Computed values

We ran DFT-r2SCAN on monoclinic B2 Y5 (P2_1/c, no. 14) and found that its mass per unit volume is 4.42 g/cm³, its signed distance to the hull of all other phases (positive above) is 23 meV atom⁻¹, its cohesive energy of the solid is 4.96 eV per atom and its DOS(E_F) is 0.71 per eV per atom.

We ran vdW-DF3-opt2 on Sn3TeS2 (P-3m1) and found that its mass per unit volume is 5.66 g/cm³, its signed distance to the hull of all other phases (positive above) is 45 meV atom⁻¹ and its DOS(E_F) is 0.01 per eV per atom.

When a-Al2O3–MgO–La2O3–SiO2 (50.4 mol% Al2O3, 27.6 mol% MgO, 12.2 mol% La2O3, 9.8 mol% SiO2) is calculated with a learned potential, the ρ_mass is 3.542 g/cm³, the total atomic number density is 78.403 atoms/nm³ and the coordination number averaged over all cations is 4.766.

We ran r2SCAN+rVV10 on a-Al0.55Hf0.45O0.76N0.65 (remark: a learned potential made the glass) and found that its dens. is 6.74 g/cm³.

We ran DFT-r2SCAN on CuAsTe (Pmn21) and found that its mass per unit volume is 6.882 g/cm³, its mean nearest-neighbour distance is 2.533 Å, its unit cell dimension a is 3.912 Å, its length of lattice vector b is 5.028 Å, its lattice parameter c is 6.528 Å and its avg. NN distance at the Cu site (6 neighbors) is 2.612 Å.

When triclinic Ag1 K1 Li1 S3 Sb1 Se1 (P1, no. 1) is calculated with r2SCAN+rVV10, the mass per unit volume is 3.77 g/cm³, the signed distance to the hull of all other phases (positive above) is 25 meV atom⁻¹ and the cohesive energy of the solid is 3.29 eV per atom.

We ran DFT-r2SCAN on Hf2AlN MAX phase (P6_3/mmc, no. 194) and found that its mass per unit volume is 10.59 g/cm³, its signed distance to the hull of all other phases (positive above) is 34 meV atom⁻¹, its cohesive energy of the solid is 6.50 eV per atom and its DOS(E_F) is 0.32 per eV per atom.

When tetragonal Al4 Fe1 Mn1 (P4/mmm, no. 123) is calculated with DFT-r2SCAN, the mass per unit volume is 4.54 g/cm³, the signed distance to the hull of all other phases (positive above) is 35 meV atom⁻¹, the cohesive energy of the solid is 3.93 eV per atom and the DOS(E_F) is 0.21 per eV per atom.

When monoclinic Al2 S5 Zr1 (Cm, no. 8) is calculated with r2SCAN+rVV10, the mass per unit volume is 2.95 g/cm³, the signed distance to the hull of all other phases (positive above) is 52 meV atom⁻¹ and the cohesive energy of the solid is 5.02 eV per atom.

When tetragonal H1 O1 Sc2 (I4_1/amd, no. 141) is calculated with DFT-r2SCAN, the mass per unit volume is 3.92 g/cm³, the signed distance to the hull of all other phases (positive above) is 138 meV atom⁻¹ and the DOS(E_F) is 0.46 per eV per atom.

As measured, As4 S1 (duranusite, Pmna) has a density of 4.5 g/cm³ (calculated from cell, X-ray). When orthorhombic As4 S1 (Pmma, no. 51) is calculated with DFT-r2SCAN, the mass per unit volume is 4.03 g/cm³ and the cohesive energy of the solid is 2.91 eV per atom.

We ran DFT-r2SCAN on monoclinic Ce3 Hf1 O8 (C2/c, no. 15) and found that its mass per unit volume is 7.69 g/cm³, its signed distance to the hull of all other phases (positive above) is 43 meV atom⁻¹ and its cohesive energy of the solid is 7.11 eV per atom.

We ran DFT-r2SCAN on tetragonal As5 Th1 Y4 (I4/m, no. 87) and found that its mass per unit volume is 6.33 g/cm³, its signed distance to the hull of all other phases (positive above) is 2 meV atom⁻¹, its cohesive energy of the solid is 5.46 eV per atom and its DOS(E_F) is 0.21 per eV per atom.

When CoSi (B20, P213) is measured, the density is 6.5 g/cm³. When CoSi (Pnma) is calculated with DFT-r2SCAN, the mass per unit volume is 6.368 g/cm³, the mean nearest-neighbour distance is 2.264 Å, the unit cell dimension a is 5.247 Å, the length of lattice vector b is 2.893 Å, the lattice parameter c is 5.981 Å and the average distance between Co and its 10 nearest neighbours is 2.480 Å.

When a-Si0.6Ta0.34Al0.06O1.83N0.2 is calculated with a learned potential, the ρ_mass is 3.977 g/cm³, the total atomic number density is 64.843 atoms/nm³ and the coordination number averaged over all cations is 4.357.

We ran DFT-r2SCAN on rhombohedral Ca1 O2 V1 (R-3m, no. 166) and found that its mass per unit volume is 4.46 g/cm³, its signed distance to the hull of all other phases (positive above) is 36 meV atom⁻¹ and its cohesive energy of the solid is 5.83 eV per atom.